MgTiCl₆ in R-3, No. 148; HSE06; calculated VBM–CBM gap: 3.2 eV
LaCoP in I41md, +1.6% biaxial strain in the (001) plane; LDA; D(E) averaged from about 0.2 eV below to about 0.2 eV above EF: 1.049 states/eV per atom; strain-induced change in total energy: 5.671 meV/atom; avg. in-plane stress (+ = tension): 2.977 GPa
SmOs₂Si₂ in I4/mmm, No. 139; r2SCAN; imaginary part of the interband dielectric function at 0.5 eV: 46; imaginary part of the interband dielectric function at 0.75 eV: 30; imaginary part of the interband dielectric function at 1 eV: 20; imaginary part of the interband dielectric function at 1.25 eV: 14; imaginary part of the interband dielectric function at 1.5 eV: 12; imaginary part of the interband dielectric function at 2 eV: 8.8
Ta₂PdSe₂S₄ in C2/m, No. 12; r2SCAN+rVV10; small-sphere absorption in water over the 400–700 nm range: 7.7 μm²/μm³; small-sphere absorption in water over the 700–1350 nm range: 3.8 μm²/μm³
Sm2CoGe2 in C2/m; r2SCAN; non-4f contribution to the total magnetic moment: 0.00 μB per formula unit
perovskite SrTaO₂N in I4/mcm, No. 140; r2SCAN; pressure coefficient of the band gap dE_g/dP: 10.0 meV/GPa; calculated ∂Eg/∂(ln V): -1.92 eV; calculated volume deformation potential of the minimum direct band gap: -1.92 eV; bulk modulus: 192 GPa
tetragonal BaTiO₃(110) grown on cubic SrCl₂(110); r2SCAN+rVV10; ideal work of separation: 0.83 J/m²; smallest cross-interface atomic separation: 2.26 Å; interface dipole potential step ΔV: 1.27 eV
Mg₂ScPN₄ in Pmn2₁, No. 31; HSE06; calculated VBM–CBM gap: 4.0 eV
ScAsTe in Pnma, No. 62; r2SCAN; incompressibility: 74 GPa
Sr₂GaRhO₅ in Cmc2₁, No. 36; r2SCAN; elastic tensor component C11: 261 GPa; elastic tensor component C12: 82.0 GPa; elastic tensor component C13: 53.3 GPa; elastic tensor component C22: 267 GPa; elastic tensor component C23: 86.8 GPa; elastic tensor component C33: 111 GPa
C14 HfAl2 in P63/mmc; HSE06+SOC; intrinsic S at T = 600 K (DOS scattering model): -27 μV K⁻¹; intrinsic S at T = 900 K (DOS scattering model): -32 μV K⁻¹
RbAuTe₂ in P4/mbm, No. 127; r2SCAN+rVV10; shear modulus μ: 11.4 GPa; Young's modulus: 29.2 GPa; Poisson's ratio: 0.28; mass density: 6.43 g/cm^3; bulk modulus: 19.6 GPa; elastic anisotropy (universal index): 1.4
tetragonal ZrO₂(100) grown on orthorhombic Na₃AgO₂(001); r2SCAN+rVV10; ideal work of separation: 1.32 J/m²; smallest cross-interface atomic separation: 2.11 Å; interface dipole potential step ΔV: 2.75 eV
PaH₂Cl₂ in R-3m, No. 166; HSE06; calculated Eg^dir: 1.01 eV
ZnInF₃ in Pm-3m, No. 221; r2SCAN shifted to the HSE06 gap; static index of refraction (electronic only): 1.93; clamped-ion dielectric permittivity ε(∞): 3.73; RI at 589 nm: 2.01; Abbe number: 16; E_onset (direct absorption, α = 1/μm): 3.95 eV; calculated E_onset − Eg: 0.36 eV
n = 3 Ruddlesden-Popper Ca₄Ti₃O₁₀; r2SCAN; shear modulus μ: 87.6 GPa; Young's modulus: 223 GPa; Poisson's ratio: 0.28; mass density: 3.88 g/cm^3; bulk modulus: 165 GPa; elastic anisotropy (universal index): 0.08